Computed values

C20H20N2O8Zn [P-1, no. 2] by r2SCAN+rVV10 -> electric field gradient Vzz at N -7.39 ×10²¹ V/m², ηQ(N) 0.26, magnitude of CQ(N) 3.65 MHz, highest N NQR frequency 2.97 MHz, electric field gradient Vzz at Zn -2.56 ×10²¹ V/m², ηQ(Zn) 0.63
CaScIn [Pnma] by r2SCAN meta-GGA -> electric field gradient Vzz at Ca -0.78 ×10²¹ V/m², ηQ(Ca) 0.71, magnitude of CQ(Ca) 0.768 MHz, highest Ca NQR frequency 0.156 MHz, electric field gradient Vzz at Sc 1.20 ×10²¹ V/m², ηQ(Sc) 0.80
Sc6In5Al [Cmmm, no. 65] by r2SCAN meta-GGA -> electric field gradient Vzz at Al -2.61 ×10²¹ V/m², ηQ(Al) 0.07, magnitude of CQ(Al) 9.27 MHz, highest Al NQR frequency 2.78 MHz
RhPd3Pt3 [R-3, no. 148] by r2SCAN meta-GGA -> electric field gradient Vzz at Rh 0.47 ×10²¹ V/m², ηQ(Rh) 0.00, electric field gradient Vzz at Pd -0.85 ×10²¹ V/m², ηQ(Pd) 0.90, magnitude of CQ(Pd) 13.6 MHz, highest Pd NQR frequency 3.65 MHz
RbNa2MoO4 [I-42m, no. 121] by r2SCAN+U -> electric field gradient Vzz at O -3.70 ×10²¹ V/m², ηQ(O) 0.57, magnitude of CQ(O) 2.29 MHz, highest O NQR frequency 0.650 MHz
Na4BeCl6 [Cc, no. 9] by r2SCAN+rVV10 -> electric field gradient Vzz at Be -0.115 ×10²¹ V/m², ηQ(Be) 0.68, magnitude of CQ(Be) 0.148 MHz, highest Be NQR frequency 0.079 MHz
C7H5Cl2NS [P21/c, no. 14] by r2SCAN+rVV10 -> electric field gradient Vzz at N -6.41 ×10²¹ V/m², ηQ(N) 0.44, magnitude of CQ(N) 3.17 MHz, highest N NQR frequency 2.73 MHz, electric field gradient Vzz at S -18.6 ×10²¹ V/m², ηQ(S) 0.70
ordered Hf0.75Ti0.25Al2 [R3m, no. 160] by r2SCAN meta-GGA -> electric field gradient Vzz at Ti -0.05 ×10²¹ V/m², ηQ(Ti) 0.00, magnitude of CQ(Ti) 0.300 MHz, highest Ti NQR frequency 0.064 MHz
ZrTaO4 [P21/c, no. 14] by r2SCAN meta-GGA -> electric field gradient Vzz at Zr 7.12 ×10²¹ V/m², ηQ(Zr) 0.40, magnitude of CQ(Zr) 30.3 MHz, highest Zr NQR frequency 8.83 MHz, electric field gradient Vzz at Ta -7.86 ×10²¹ V/m², ηQ(Ta) 1
Ba3GeP4 [Pnma, no. 62] by r2SCAN+rVV10 -> electric field gradient Vzz at Ge -8.79 ×10²¹ V/m², ηQ(Ge) 0.97, magnitude of CQ(Ge) 41.7 MHz, highest Ge NQR frequency 6.38 MHz
VRhGa [P-62m, no. 189] by r2SCAN meta-GGA -> electric field gradient Vzz at V 3.82 ×10²¹ V/m², ηQ(V) 0.50, magnitude of CQ(V) 4.81 MHz, highest V NQR frequency 1.00 MHz, electric field gradient Vzz at Ga 8.21 ×10²¹ V/m², ηQ(Ga) 0.13
RaZnS2 [Cmcm, no. 63] by r2SCAN+rVV10 -> electric field gradient Vzz at Ra -5.90 ×10²¹ V/m², ηQ(Ra) 0.80, electric field gradient Vzz at Zn -1.80 ×10²¹ V/m², ηQ(Zn) 0.61, magnitude of CQ(Zn) 5.32 MHz, highest Zn NQR frequency 1.50 MHz